Mn substituting for Mg (Mn_Mg) in tilasite (CaMgAsO4F) was studied in r2SCAN with HSE06 band edges, where its zero-phonon energy for electron capture at a centre of charge +1 equals 3.21 eV, its E_rel (e⁻ capture at q = +1) equals 1.59 eV, its avg. phonon energy (e⁻ capture at q = +1) equals 70 meV, its lower bound on the Huang–Rhys factor S for electron capture in charge state +1 equals 22.7, its classical electron capture barrier for charge state +1 equals 0.42 eV and its PL peak position for radiative electron capture by the +1 charge state equals 1.63 eV. Interstitial C (C_i) in diamond (carbon) was studied in r2SCAN with HSE06 band edges, where its zero-phonon energy for electron capture at a centre of charge +1 equals 3.40 eV, its E_rel (e⁻ capture at q = +1) equals 0.19 eV, its avg. phonon energy (e⁻ capture at q = +1) equals 108 meV, its lower bound on the Huang–Rhys factor S for electron capture in charge state +1 equals 1.8, its classical electron capture barrier for charge state +1 equals 13.41 eV and its PL peak position for radiative electron capture by the +1 charge state equals 3.21 eV. S on As's site in Ti2RhIrAs2 (Pm) (site 1b at 0.12 0.5 0.88) was studied in r2SCAN with HSE06 band edges (remark: further charges may be stable), where its zero-phonon energy for hole capture at a centre of charge 0 equals 1.44 eV, its relaxation energy E_rel (hole capture, initial charge 0) equals 0.04 eV, its free-to-bound emission peak (radiative hole capture, initial q = 0) equals 1.41 eV and its 300 K emission peak width (FWHM) for capture of a VBM hole by the 0 charge state equals 0.10 eV. Within r2SCAN with HSE06 band edges, antisite Er on the Ge sublattice in erbium pyrogermanate (Er2Ge2O7) (remark: further charges may be stable) is found to have a zero-phonon energy for electron capture at a centre of charge 0 of 3.62 eV, an E_rel (e⁻ capture at q = 0) of 1.39 eV, an avg. phonon energy (e⁻ capture at q = 0) of 60 meV, a lower bound on the Huang–Rhys factor S for electron capture in charge state 0 of 23.1, a classical electron capture barrier for charge state 0 of 0.89 eV and a PL peak position for radiative electron capture by the 0 charge state of 2.22 eV. Interstitial Be in Na2BeB2O5 (C2/c) was studied in r2SCAN with HSE06 band edges, where its zero-phonon energy for hole capture at a centre of charge -1 equals 6.53 eV, its relaxation energy E_rel (hole capture, initial charge -1) equals 1.62 eV, its mean energy of the phonons coupled to hole capture by a centre of charge -1 equals 91 meV, its HR factor S, lower limit (h⁺ capture, charge state -1) equals 17.7, its classical hole capture barrier from the configuration coordinate diagram (initial charge -1) equals 3.73 eV and its free-to-bound emission peak (radiative hole capture, initial q = -1) equals 4.91 eV. O substituting for Sb (O_Sb) in chalcopyrite ZnSiSb2 was studied in r2SCAN+rVV10 with HSE06 band edges (remark: further charges may be stable), where its zero-phonon energy for hole capture at a centre of charge 0 equals 0.63 eV, its relaxation energy E_rel (hole capture, initial charge 0) equals 0.31 eV, its mean energy of the phonons coupled to hole capture by a centre of charge 0 equals 24 meV, its HR factor S, lower limit (h⁺ capture, charge state 0) equals 12.8, its classical hole capture barrier from the configuration coordinate diagram (initial charge 0) equals 0.08 eV and its free-to-bound emission peak (radiative hole capture, initial q = 0) equals 0.32 eV. Nb on Ti's site in K2TiO3 (Cmcm) was studied in r2SCAN with HSE06 band edges (remark: further charges may be stable), where its zero-phonon energy for hole capture at a centre of charge 0 equals 3.98 eV, its relaxation energy E_rel (hole capture, initial charge 0) equals 0.98 eV, its mean energy of the phonons coupled to hole capture by a centre of charge 0 equals 77 meV, its HR factor S, lower limit (h⁺ capture, charge state 0) equals 12.7 and its free-to-bound emission peak (radiative hole capture, initial q = 0) equals 3.00 eV. S substituting for O (S_O) in Mg2Li2P3O9N (P213, no. 198) (site 12b at 0.01 0.89 0.21) was studied in r2SCAN with HSE06 band edges (remark: further charges may be stable), where its zero-phonon energy for electron capture at a centre of charge +1 equals 5.82 eV, its E_rel (e⁻ capture at q = +1) equals 1.20 eV, its avg. phonon energy (e⁻ capture at q = +1) equals 75 meV, its lower bound on the Huang–Rhys factor S for electron capture in charge state +1 equals 15.9, its classical electron capture barrier for charge state +1 equals 4.42 eV and its PL peak position for radiative electron capture by the +1 charge state equals 4.61 eV.